First-principles data

r2SCAN run on FeRh9Ir2 (P4/mmm, No. 123) finished: energy above hull = 24 meV/atom, cohesive energy = 5.69 eV/atom, states at Fermi level = 1.00 per eV per atom, unenhanced Sommerfeld coefficient = 28.3 mJ/(mol K²), density = 13.79 g/cm³, formation energy with spin-orbit coupling = -0.044 eV/atom